DFT results

Q: What does MACE-MPA-0 (a learned potential that was trained on PBE), at its own relaxed structure and not DFT's give for cubic Laves phase HoPt2?
A: The ΔEf is -1.1 eV per atom.

Task: estimate the PET-OMAD-S (machine-learned potential) result for Ta5Cu (P4/mmm).
Answer: ΔEf 0.1 eV per atom

Q: What does r²SCAN give for Mn2GaGe (I4mm)?
A: The ΔEf is -0.1 eV per atom.

Q: What does r²SCAN give for Li2MgH4 (Pbam)?
A: The ΔEf is -0.4 eV per atom.